Computed values

The 193Ir Mössbauer parameters of Rh<sub>3</sub>IrPt<sub>4</sub> (I4/mmm, #139) was studied in r2SCAN, where its Ir Mössbauer isomer shift with respect to iridium metal equals -0.25 mm/s. Within r2SCAN, the 193Ir Mössbauer spectrum of ZrIr2Pd (P4/mmm) is found to have an Ir Mössbauer isomer shift with respect to iridium metal of 0.57 mm/s. The 193Ir Mössbauer parameters of Sc<sub>2</sub>FeIrGa<sub>4</sub> (Amm2, #38) was studied in r2SCAN, where its Ir Mössbauer isomer shift with respect to iridium metal equals 0.29 mm/s. The 193Ir Mössbauer parameters of NiRu<sub>4</sub>Ir<sub>4</sub> (I4/mmm, #139) was studied in r2SCAN, where its Ir Mössbauer isomer shift with respect to iridium metal equals 0.70 mm/s. Within r2SCAN+rVV10, the 193Ir Mössbauer spectrum of Ba4IrSe (C2/m) is found to have an Ir Mössbauer isomer shift with respect to iridium metal of 3.05 mm/s. The 193Ir Mössbauer spectrum of VRh6Ir (P4/mmm) was studied in r2SCAN, where its Ir Mössbauer isomer shift with respect to iridium metal equals 0.72 mm/s. The 193Ir Mössbauer spectrum of Ir4Zn2SnGe (P4/mmm) was studied in r2SCAN, where its Ir Mössbauer isomer shift with respect to iridium metal equals -1.20 mm/s. The 193Ir Mössbauer parameters of BaRhIrSb<sub>2</sub> (I-4m2, #119) was studied in r2SCAN+rVV10, where its Ir Mössbauer isomer shift with respect to iridium metal equals -0.82 mm/s. Within r2SCAN, the 193Ir Mössbauer parameters of LaIr<sub>3</sub>Ga<sub>2</sub> (P6/mmm, #191) is found to have an Ir Mössbauer isomer shift with respect to iridium metal of -0.20 mm/s. Within r2SCAN, the 193Ir Mössbauer parameters of ScRhIrIn (F-43m, #216) is found to have an Ir Mössbauer isomer shift with respect to iridium metal of -0.44 mm/s and a quadrupole splitting ΔE<sub>Q</sub> of Ir of 0.00 mm/s. The 193Ir Mössbauer spectrum of Hf2IrZn (P21/m) was studied in r2SCAN, where its Ir Mössbauer isomer shift with respect to iridium metal equals 2.11 mm/s. Within r2SCAN, the 193Ir Mössbauer parameters of TiIrSi (P-62m, #189) is found to have an Ir Mössbauer isomer shift with respect to iridium metal of 0.44 mm/s. The 193Ir Mössbauer parameters of Sr<sub>2</sub>TiIrO<sub>6</sub> (Fm-3m, #225) was studied in r2SCAN, where its Ir Mössbauer isomer shift with respect to iridium metal equals -0.94 mm/s and its quadrupole splitting ΔE<sub>Q</sub> of Ir equals 0.00 mm/s. The 193Ir Mössbauer parameters of LaIr (P6<sub>3</sub>/mmc, #194) was studied in r2SCAN, where its Ir Mössbauer isomer shift with respect to iridium metal equals 2.31 mm/s. The 193Ir Mössbauer spectrum of SrIrZn2 (R3m) was studied in r2SCAN, where its Ir Mössbauer isomer shift with respect to iridium metal equals 0.77 mm/s. The 193Ir Mössbauer parameters of Mg<sub>5</sub>IrPd<sub>4</sub> (P4/mmm, #123) was studied in r2SCAN, where its Ir Mössbauer isomer shift with respect to iridium metal equals -0.39 mm/s.